First-principles data

Q: What does hybrid DFT (HSE06) give for a pair made of a carbon atom occupying a nitrogen lattice site and hydrogen in an interstitial position (C_{N}–H_{i}) in β-silicon nitride?
A: The magnetic moment (q = +2) is 0 μB, the magnetic moment (q = 0) is 0 μB and the magnetic moment (q = -2) is 0 μB.

Q: What does hybrid DFT (HSE06) give for a pair made of a fluorine atom occupying an oxygen lattice site and a tin atom occupying a silicon lattice site (F_{O}–Sn_{Si}) in alpha-quartz silicon dioxide in P3221?
A: The magnetic moment (q = +1) is 0 μB and the magnetic moment (q = 0) is 1 μB.